DFT results

compound  space group  theory  electrons outside the atoms per formula unit
GaZnZr4  P4/mcc  r2SCAN meta-GGA  0.08